Computed values

According to r2SCAN with HSE06 band edges, the Caᵢ defect in calcium carbodiimide (CaCN₂) (R3̄m, #166) (remark: further charges may be stable) has an E_ZPL (hole capture, initial charge +1) of 2.49 eV, a Franck-Condon shift dFC for capture of a hole by a center of charge +1 of 0.68 eV, a mean energy of the phonons coupled to hole capture by a centre of charge +1 of 76 meV, a lower-bound Huang-Rhys factor for capture of a hole by the defect with charge +1 of 9.0, a classical activation barrier to radiationless hole capture at a centre of charge +1 of 1.19 eV and an emission peak energy for radiative hole capture in charge state +1 of 1.80 eV.
At the r2SCAN+U+rVV10 level, Fe₂BeBr₈ (P1, #1) shows a conduction-band effective mass 9° off the bc-plane normal of 38 m_e.
At the r2SCAN+rVV10 level, K₄HI₂Cl (P2/m, #10) shows an energy above the ground-state hull of 43 meV per atom, a cohesive energy (E_coh) of 2.73 eV per atom, a calculated density of 2.66 g/cm^3 and a formation enthalpy with spin-orbit coupling of -1.446 eV per atom.
According to r2SCAN+U, MoScF₆ (Fm3̄m, #225) (remark: has imaginary modes; without LO-TO splitting) has a highest phonon wavenumber at q = 0 (without LO–TO splitting) of 654 cm^-1.
According to r2SCAN, Ag₄Mg₅ (I4/mmm, #139) has a hyperbolic window width of 0.00 eV and an avg. Im ε_inter for λ from 800 to 2500 nm of 22.
At the HSE06 level, PtRb₂Cl₂F₄ (I4/mmm, #139) shows a calculated band gap of 3.49 eV.
At the r2SCAN level, HfSrGeO₅ (C2/c, #15) shows a vib. free energy (50 K) of 65 meV per atom, a vib. free energy (100 K) of 63 meV per atom, a vib. free energy (200 K) of 52 meV per atom, a vib. free energy (298 K) of 34 meV per atom, a vib. free energy (600 K) of -59 meV per atom and a vib. free energy (1000 K) of -238 meV per atom.
According to PBEsol, HfSnO₄ (Cc, #9) has a mean atomic volume of 29.2 Å³ per atom.
According to r2SCAN+rVV10, C₆H₈CoO₄ (P2/c, #13) has a principal component of the electric field gradient at the cobalt site of 3.75 ×10²¹ V/m², an asymmetry parameter of the electric field gradient at Co of 0.48, a Co quadrupolar coupling constant CQ (absolute value) of 38.1 MHz and a position of the highest-frequency peak in the cobalt NQR spectrum of 7.97 MHz.
At the r2SCAN level, the Vac_Pt⁰ defect in Ni3Sn-type Pt₃U (Pt-rich) shows a ΔEf without atomic relaxation of 1.60 eV and a change in net magnetic moment of -0.1 Bohr magnetons.
According to r2SCAN + spin-orbit coupling, hafnium diarsenide (HfAs₂) (Pnma, #62) (remark: The undoped crystal's own electrons and holes change the coefficient by 10 μV/K or more up to 10²⁰ per cm³ at 300 K, up to 10²⁰ at 600 K and up to 10²¹ at 900 K, and the second set's often at heavier doping and lower temperature too. Those values, of which some even have their sign reversed, hang on the overlap, and on giving electrons and holes the same relaxation time. r2SCAN can close a real gap) has a Seebeck coefficient at zero doping and T = 300 K of -13 μV/K, a Seebeck coefficient at zero doping and T = 600 K of -12 μV/K and a Seebeck coefficient at zero doping and T = 900 K of -10 μV/K.
At the r2SCAN+rVV10 level, C₁₀H₁₆BrN₂S₄Sb (P1̄, #2) shows an energy separation between the two highest valence bands of 0.00 eV.
At the r2SCAN level, Ta₂O₉S₂ (P2₁/c, #14) shows a calculated Eg (direct) of 3.04 eV and a calculated electronic band gap Eg with SOC included of 2.90 eV.
According to r2SCAN, TiPdPtCu (I-4m2) has a Fermi-level DOS projected onto Ti 3d orbitals (per eV per Ti atom) of 0.98, a Fermi-level DOS projected onto Pd 4d orbitals (per eV per Pd atom) of 0.11, a Fermi-level DOS projected onto Pt 5d orbitals (per eV per Pt atom) of 0.14 and a Fermi-level DOS projected onto Cu 3d orbitals (per eV per Cu atom) of 0.11.
At the PET-OMat-S (machine-learned potential) level, Ga₆AuLa (P4/mmm, #123) shows a lowest zone-center optical phonon frequency (negative if imaginary) of 45.52 cm^-1.
At the DD-RSH-CAM level, F vacancy in SbOF3 (P-1) (site 2i at 0.4 0.13 0.27) shows a (+/0) thermodynamic transition level above the valence band edge of 5.38 eV, a (+/0) thermodynamic transition level below the conduction band edge of 3.13 eV, a (0/-) thermodynamic transition level above the valence band edge of 5.43 eV and a (0/-) thermodynamic transition level below the conduction band edge of 3.07 eV.